Compound; Space group; System; Method; Softest optical mode frequency at q = 0 (negative if unstable) [cm^-1]
Nb2C; No. 164; -2.4% uniaxial strain along [0001]; r2SCAN meta-GGA; 156.7